| compound | space group | functional | remark | result |
|---|---|---|---|---|
| ScRh₃C | Pm-3m | r²SCAN + spin-orbit coupling | The undoped crystal's own electrons and holes change the coefficient by 10 μV/K or more up to 10²⁰ per cm³ at 300 K, up to 10²¹ at 600 K and up to 10²¹ at 900 K, and the second set's often at heavier doping and lower temperature too. Those values hang on the overlap, and on giving electrons and holes the same relaxation time. r2SCAN can close a real gap. HSE06 gives these bands no gap | undoped Seebeck coefficient at 300 K 2 μV/K; undoped Seebeck coefficient at 600 K 33 μV/K; undoped Seebeck coefficient at 900 K 37 μV/K |
| Ba₂ZrSe₂S₂ | I4/mmm | HSE06 + spin-orbit coupling | - | undoped Seebeck coefficient at 600 K -482 μV/K; undoped Seebeck coefficient at 900 K -381 μV/K |
| Bi₃AsS₆ | Cmc2₁ | r²SCAN + spin-orbit coupling | The undoped crystal's own electrons and holes change the coefficient by 10 μV/K or more up to 10¹⁸ per cm³ at 900 K, and the second set's often at heavier doping and lower temperature too. Those values hang on the gap, and on giving electrons and holes the same relaxation time. r2SCAN usually makes a gap too narrow. HSE06 gives these bands a gap of 1.38 eV | intrinsic Seebeck coefficient along the a axis at 600 K -358 μV/K; intrinsic Seebeck coefficient along the a axis at 900 K -207 μV/K; Seebeck tensor component S_bb at 600 K without doping 606 μV/K; Seebeck tensor component S_bb at 900 K without doping 398 μV/K; thermoelectric power of the undoped crystal parallel to the c axis at 600 K -284 μV/K; thermoelectric power of the undoped crystal parallel to the c axis at 900 K -142 μV/K |
| Al₂GeS | I-42d | r²SCAN + spin-orbit coupling | - | undoped Seebeck coefficient at 900 K -453 μV/K |
| MgIn₂Se₄ | R-3m | r²SCAN + spin-orbit coupling | The undoped crystal's own electrons and holes change the coefficient by 10 μV/K or more up to 10¹⁹ per cm³ at 900 K, and the second set's often at heavier doping and lower temperature too. Those values, of which some even have their sign reversed, hang on the gap, and on giving electrons and holes the same relaxation time. r2SCAN usually makes a gap too narrow. HSE06 gives these bands a gap of 1.17 eV | undoped Seebeck coefficient at 600 K -567 μV/K; undoped Seebeck coefficient at 900 K -380 μV/K |
| Sc₂S₃ | P-1 | r²SCAN + spin-orbit coupling | - | S (undoped, second-best conducting axis, 900 K) 64 μV/K; thermoelectric power of the undoped crystal along its least conducting principal axis at 900 K 857 μV/K |
| Ag₂SiSe₃ | Cc | r²SCAN + spin-orbit coupling | - | thermoelectric power of the undoped crystal along its lowest-resistivity direction at 900 K -786 μV/K; S (undoped, second-best conducting axis, 900 K) -763 μV/K; thermoelectric power of the undoped crystal along its least conducting principal axis at 900 K -508 μV/K |
| marcasite-type OsTe₂ | - | HSE06 + spin-orbit coupling | - | intrinsic Seebeck coefficient along the a axis at 600 K -13 μV/K; intrinsic Seebeck coefficient along the a axis at 900 K -89 μV/K; Seebeck tensor component S_bb at 600 K without doping -44 μV/K; Seebeck tensor component S_bb at 900 K without doping 18 μV/K; thermoelectric power of the undoped crystal parallel to the c axis at 600 K -169 μV/K; thermoelectric power of the undoped crystal parallel to the c axis at 900 K -163 μV/K |